Simulation summary

C20H10N4O4 (space group Cmce); r2SCAN+rVV10; average Bader volume of C: 9.4 Å^3; average Bader volume of H: 6.1 Å^3; average Bader volume of O: 16.8 Å^3; average Bader volume of N: 13.7 Å^3